Calculated properties

## VRhIr2 (#63)
r²SCAN results
PDOS(EF) of vanadium 3d orbitals per eV per atom of V: 0.31
PDOS(EF) of rhodium 4d orbitals per eV per atom of Rh: 0.34
PDOS(EF) of iridium 5d orbitals per eV per atom of Ir: 0.39